Task: estimate the DFT-r2SCAN result for orthorhombic Ca₄InGe₃ (Pmm2).
Answer: bare Drude plasma energy 2.49 eV, minimum unscreened plasma energy over polarizations 0.73 eV, position of the lowest plasmon resonance 12.85 eV, solar energy absorption of an opaque layer 58 %, visible light transmission (VLT) through a 10 nm film 30 % and width of the photon-energy range with hyperbolic dispersion 0.53 eV

Q: What does DFT-r2SCAN give for hexagonal Ti₄InSiN₂ (P6̄m2)?
A: The bare Drude plasma energy is 3.89 eV, the minimum unscreened plasma energy over polarizations is 2.62 eV, the position of the lowest plasmon resonance is 15.16 eV, the solar energy absorption of an opaque layer is 43 %, the visible light transmission (VLT) through a 10 nm film is 23 % and the width of the photon-energy range with hyperbolic dispersion is 0.00 eV.

Task: estimate the DFT-r2SCAN result for Pt8Zn2Sb (C2/m).
Answer: bare Drude plasma energy 3.66 eV, minimum unscreened plasma energy over polarizations 3.38 eV, position of the lowest plasmon resonance 21.82 eV, localised surface plasmon Q factor (−ε_1/ε_2) for 633 nm light 0.24, solar energy absorption of an opaque layer 36 % and visible light transmission (VLT) through a 10 nm film 20 %

Task: estimate the DFT-r2SCAN result for tetragonal MnPd₅Ag₂ (I4/mmm).
Answer: bare Drude plasma energy 5.51 eV, minimum unscreened plasma energy over polarizations 5.14 eV, localised surface plasmon Q factor (−ε_1/ε_2) for 633 nm light 0.43, solar energy absorption of an opaque layer 35 %, visible light transmission (VLT) through a 10 nm film 24 % and width of the photon-energy range with hyperbolic dispersion 0.00 eV